According to PBEsol, TiTa in P4/nmm has a volume of the unit cell of 68.56 Å³ and a number of formula units Z of 2. At the r2SCAN level, CaCu4As2 in R-3m shows a unit-cell volume (hexagonal axes, Z = 3) of 332.8 Å³ and a volume per atom of 15.85 Å³.